DFT results

Co3PdNi2 in P2/m; PBEsol; cell volume 67.40 Å³; number of atoms in the cell 6
ThGeTe in P4/nmm; r2SCAN+rVV10; volume of the unit cell 164.1 Å³; number of formula units Z 2